{"compound": "Hf2GeSiO8", "space_group": "Pm", "method": "PBE", "volume of the unit cell [Å³]": 129.3, "number of atoms in the cell": 12}
{"compound": "Ga3Al5As8", "space_group": "P3m1", "method": "r2SCAN", "cell volume V [Å³]": 365.5, "number of formula units Z": 1}
{"compound": "rubidium silver iron fluoride RbAgFeF6", "space_group": "Imma, orthorhombic", "method": "r2SCAN+U", "volume of the unit cell (Z = 8) [Å³]": 1166, "volume per atom [Å³]": 16.19}
{"compound": "Sc-Hf-Ir compound ScHfIr2", "space_group": "Immm, orthorhombic", "method": "MACE-MPA-0 (machine-learned potential)", "remark": "doubtful: it relaxed to a cell whose proportions differ from the given one's by over 8%", "conventional cell volume (8 atoms) [Å³]": 138.3}
{"compound": "gadolinium iron germanide GdFe2Ge2", "space_group": "I4/mmm, tetragonal", "method": "r2SCAN", "unit cell volume [Å³]": 168.9, "number of formula units Z": 2}
{"compound": "LiInW2O6", "space_group": "Fm-3m", "method": "PET-MAD-S 1.6 (machine-learned potential)", "volume of the unit cell [Å³]": 484.0, "number of atoms in the cell": 40}
{"compound": "niobium vanadium nitride Nb2VN3", "space_group": "I4/mmm, tetragonal", "method": "PBEsol", "unit-cell volume (12 atoms) [Å³]": 119.1}
{"compound": "CaCu5-type YCu5", "space_group": "P6/mmm", "method": "revTPSS", "unit cell volume [Å³]": 85.80, "number of formula units Z": 1, "volume per atom [Å³]": 14.30}
{"compound": "Pd13As2", "space_group": "P-1", "method": "r2SCAN", "unit cell volume [Å³]": 227.6, "number of atoms in the cell": 15}
{"compound": "Sn-Bi compound SnBi", "space_group": "Fm-3m, cubic", "method": "optB86b-vdW", "volume of the unit cell [Å³]": 252.0, "number of formula units Z": 4, "volume per atom [Å³]": 31.50}
{"compound": "ZrMo2N3", "space_group": "R32", "method": "MACE-MPA-0 (machine-learned potential)", "remark": "doubtful: it relaxed to a cell whose proportions differ from the given one's by over 8%", "conventional cell volume (hexagonal axes) [Å³]": 392.8, "number of atoms in the cell": 36}
{"compound": "Cr-Pt compound CrPt3", "space_group": "P63/mmc, hexagonal", "method": "MACE-MPA-0 (machine-learned potential)", "unit cell volume [Å³]": 119.4, "number of atoms in the cell": 8}
{"compound": "gallium indium phosphide GaInP2", "space_group": "P3m1, trigonal", "method": "PET-OMAD-S (machine-learned potential)", "cell volume V [Å³]": 182.0, "number of formula units Z": 2}
{"compound": "AuMo6S8", "space_group": "R-3", "method": "r2SCAN", "conventional cell volume (hexagonal axes, 45 atoms) [Å³]": 825.8, "volume per atom [Å³]": 18.35}
{"compound": "sodium iridium oxide Na2IrO3", "space_group": "C2/m, monoclinic", "method": "revPBE+D3", "cell volume V (24 atoms) [Å³]": 270.2}
{"compound": "magnesium cadmium selenide MgCd3Se4", "space_group": "Pmm2, orthorhombic", "method": "PET-MAD-S 1.6+D3(BJ) (machine-learned potential)", "unit cell volume [Å³]": 221.2, "number of formula units Z": 1}
{"compound": "La-Ag compound LaAg", "space_group": "Pm-3m, cubic", "method": "WC", "volume of the unit cell [Å³]": 52.83, "number of atoms in the cell": 2}
{"compound": "rubidium silver molybdenum oxide Rb3AgMo2O8", "space_group": "P-3m1, trigonal", "method": "r2SCAN", "unit cell volume [Å³]": 257.6, "number of atoms in the cell": 14, "volume per atom [Å³]": 18.40}
{"compound": "TiNb4Si3", "space_group": "I4/mcm", "method": "PBE", "unit cell volume (32 atoms) [Å³]": 507.5}
{"compound": "barium calcium fluoride BaCa2F6", "space_group": "P-3m1, trigonal", "method": "PBEsol", "unit cell volume [Å³]": 138.0, "number of atoms in the cell": 9, "volume per atom [Å³]": 15.33}
{"compound": "KGeVCl6", "space_group": "P312", "method": "PET-OMat-S (machine-learned potential)", "volume of the conventional unit cell (Z = 1) [Å³]": 263.7, "volume per atom [Å³]": 29.30}
{"compound": "Al-Cu-Ni compound Al5Cu2Ni3", "space_group": "C2/m, monoclinic", "method": "PBEsol", "volume of the unit cell [Å³]": 258.9, "number of formula units Z": 2}
{"compound": "Cd2Mg4S2Te3Se", "space_group": "Cm, monoclinic", "method": "HSE06", "unit cell volume [Å³]": 699.6, "number of atoms in the cell": 24, "volume per atom [Å³]": 29.15}
{"compound": "PbThCl6", "space_group": "P-31c", "method": "r2SCAN+rVV10", "volume of the unit cell (Z = 2) [Å³]": 497.9, "volume per atom [Å³]": 31.12}